Task: estimate the BEEF-vdW result for BN (Fmm2, no. 42) (remark: doubtful: it relaxed to a cell whose proportions differ from the given one's by over 8%).
Answer: unit cell volume 79.66 Å³, number of formula units Z 4 and volume per atom 9.957 Å³

Q: What does SevenNet-l3i5 (machine-learned potential) give for F6TiZr (Fm-3m, no. 225) (remark: not the ground state)?
A: The unit cell volume (32 atoms) is 558.9 Å³.

Q: What does HSE06+D3(BJ) give for Hf2TiSe6 (R-3)?
A: The unit cell volume (hexagonal axes) is 610.0 Å³, the number of formula units Z is 3 and the volume per atom is 22.59 Å³.

Task: estimate the r²SCAN result for Co2Mn3NiSi6 (Cmmm, no. 65) (remark: doubtful).
Answer: unit cell volume 313.6 Å³ and number of atoms in the cell 24

Q: What does rev-vdW-DF2 give for BrF3Si (R3m, no. 160)?
A: The unit cell volume (hexagonal axes) is 345.0 Å³ and the number of atoms in the cell is 15.

Task: estimate the GGA-PBE result for TaSiC2 (R3m).
Answer: unit cell volume (hexagonal axes) 148.9 Å³ and number of atoms in the cell 12

Task: estimate the GGA-PBE result for BaCl2F2Mg (R-3m, no. 166).
Answer: unit cell volume (hexagonal axes, 18 atoms) 414.5 Å³

Q: What does r2SCAN+U give for CoCrO3 (R-3, no. 148)?
A: The unit cell volume (hexagonal axes, Z = 6) is 273.3 Å³ and the volume per atom is 9.110 Å³.

Task: estimate the r²SCAN result for AsCa5Ga2 (I4/mcm, no. 140).
Answer: unit cell volume 883.2 Å³, number of formula units Z 4 and volume per atom 27.60 Å³

Q: What does PET-OMAD-S (machine-learned potential) give for hexagonal Pd2Ge (P-62m)?
A: The unit cell volume (9 atoms) is 132.2 Å³.

Task: estimate the PET-MAD-S 1.6 (machine-learned potential) result for tetragonal C2Sr (I4/mmm, no. 139).
Answer: unit cell volume (Z = 2) 114.7 Å³

Task: estimate the r²SCAN result for anti-bixbyite Mg3N2.
Answer: unit cell volume 980.0 Å³ and number of formula units Z 16

Q: What does r²SCAN give for LaFe9Ga4C (I4/mcm)?
A: The unit cell volume is 827.4 Å³ and the number of formula units Z is 4.

Q: What does r²SCAN give for Ca6NiZnSn (Immm)?
A: The unit cell volume is 1059 Å³ and the number of formula units Z is 4.

Task: estimate the HSEsol result for LiAgTe (F-43m).
Answer: unit cell volume 276.4 Å³ and number of atoms in the cell 12

Q: What does Stillinger-Weber (force field) give for Cd3Se4Zn (I-42m, no. 121)?
A: The unit cell volume is 422.2 Å³ and the number of formula units Z is 2.

Task: estimate the GGA-PBEsol result for Li3Zn (Fm-3m, no. 225).
Answer: unit cell volume (Z = 4) 254.3 Å³ and volume per atom 15.90 Å³

Q: What does r2SCAN+SOC give for Cu6Si (R-3m, no. 166)?
A: The unit cell volume (hexagonal axes) is 243.1 Å³, the number of formula units Z is 3 and the volume per atom is 11.57 Å³.

Q: What does GGA-PBEsol give for CrF6GaIn (C2, no. 5)?
A: The unit cell volume (18 atoms) is 296.3 Å³.

Task: estimate the MACE-MPA-0 (machine-learned potential) result for CuNZr3 (Pmmm, no. 47).
Answer: unit cell volume (Z = 1) 85.91 Å³ and volume per atom 17.18 Å³

Q: What does GGA-PBEsol give for GeSc3 (Pm-3m, no. 221)?
A: The unit cell volume (Z = 1) is 78.68 Å³.

Q: What does GFN1-xTB (tight binding) give for Ag2BrCl (Imma, no. 74)?
A: The unit cell volume is 750.6 Å³ and the number of formula units Z is 8.

Q: What does TM give for MgYRhCu (F-43m)?
A: The unit cell volume is 282.5 Å³, the number of atoms in the cell is 16 and the volume per atom is 17.66 Å³.

Q: What does r2SCAN+rVV10 give for 1T-HfS2 (P-3m1, no. 164)?
A: The unit cell volume (Z = 1) is 66.79 Å³.

Task: estimate the r²SCAN result for GeSi3W2 (Amm2, no. 38).
Answer: unit cell volume 169.2 Å³ and number of formula units Z 2

Q: What does GGA-PBEsol give for CaCdO6SeZn (R3, no. 146) (remark: doubtful: the cells may differ in a second way, such as a distortion that only some of them made, so their differences needn't come from the stated change)?
A: The unit cell volume (hexagonal axes, 30 atoms) is 346.9 Å³.

Q: What does r²SCAN give for Be4SSe4Zn (I-4m2, no. 119)?
A: The unit cell volume is 353.0 Å³, the number of formula units Z is 2 and the volume per atom is 17.65 Å³.

Task: estimate the GGA-PBEsol result for CdCu2Se4Sn (Pmm2, no. 25).
Answer: unit cell volume (Z = 1) 193.3 Å³

Task: estimate the r²SCAN result for C3O2Th7 (Immm, no. 71).
Answer: unit cell volume 508.3 Å³, number of formula units Z 2 and volume per atom 21.18 Å³

Q: What does r²SCAN give for La4O4PoSe (P4/mmm, no. 123)?
A: The unit cell volume is 219.4 Å³, the number of atoms in the cell is 10 and the volume per atom is 21.94 Å³.

Task: estimate the r²SCAN result for Cu2Ni5Pd4 (P-1, no. 2).
Answer: unit cell volume 136.9 Å³ and number of atoms in the cell 11

Task: estimate the r²SCAN result for PdSrTl (P-62m, no. 189).
Answer: unit cell volume 229.1 Å³ and number of formula units Z 3